Simulation summary

r²SCAN+rVV10 run on IrFe4Ti5 in P4/mmm (remark: doubtful) finished: near-Fermi-level density of states (DOS, window half-width ≈ 0.2 eV) = 0.554 states/eV per atom, spin polarization near the Fermi level = 9.83 %, largest local magnetic moment (spin contribution) = 1.615 μB
PET-OMat-S (machine-learned potential) run on Co5Ta3 in Cmmm finished: frequency of the lowest Γ-point optical mode (negative values denote imaginary frequencies) = 83.67 cm-1